Calculated properties

vdW-DF-cx run on TiVN (space group Cmmm) finished: average DOS within approximately ±0.4 eV of the Fermi level = 0.729 states/eV per atom
DFT-r2SCAN run on FeCo3Pd (space group P-1, triclinic), P-1 order with 75% unlike pairs finished: average DOS within approximately ±0.4 eV of the Fermi level = 0.790 states/eV per atom, spin polarization near EF = -68.82 %, largest atomic spin magnetic moment = 2.960 μ_B
DFT-r2SCAN run on MoCuAl4 (space group I4/mmm, tetragonal), point defect Cd_Al, 1 in 16 finished: average DOS within approximately ±0.4 eV of the Fermi level = 0.158 states/eV per atom
DFT-HSE06 run on Mn2NiPt9 (space group P-3m1) finished: average DOS within approximately ±0.4 eV of the Fermi level = 0.585 states/eV per atom, spin polarization near EF = -6.29 %, largest atomic spin magnetic moment = 4.353 μ_B
optPBE-vdW run on Rh4PtAl5 (space group P4/mmm, tetragonal) finished: average DOS within approximately ±0.4 eV of the Fermi level = 0.323 states/eV per atom
AM05 run on ordered MgHf0.5Zr1.5In3 (space group I4mm, tetragonal), at 3 GPa finished: average DOS within approximately ±0.4 eV of the Fermi level = 0.557 states/eV per atom
DFT-PBEsol run on Cr3Si-type Ta3Pt finished: average DOS within approximately ±0.4 eV of the Fermi level = 0.993 states/eV per atom
DFT-PBEsol run on Sr2ScRuO6 (space group R-3), neutral Li interstitial, 30-atom cell (remark: not the ground state) finished: average DOS within approximately ±0.4 eV of the Fermi level = 0.238 states/eV per atom, spin polarization near EF = -29.33 %, net spin magnetisation per cell = 7.987 μ_B, largest atomic spin magnetic moment = 1.476 μ_B
DFT (LDA) run on Co4CuSe8 (space group F-43m, cubic), -0.5% biaxial strain in the (111) plane finished: average DOS within approximately ±0.4 eV of the Fermi level = 0.632 states/eV per atom
AM05 run on Zr3Pd5AuAl3 (space group Imm2, orthorhombic) finished: average DOS within approximately ±0.4 eV of the Fermi level = 0.555 states/eV per atom
DFT-HSE06 run on Y2HfPt3Si4 (space group P-4m2, tetragonal), point defect Au_Pt (8-fold site), 1 in 9 finished: average DOS within approximately ±0.4 eV of the Fermi level = 0.237 states/eV per atom
DFT-PBEsol run on AuCu5 (space group P-62m), neutral Cu vacancy (next to 2 Au and 10 Cu), 36-atom cell finished: average DOS within approximately ±0.4 eV of the Fermi level = 0.304 states/eV per atom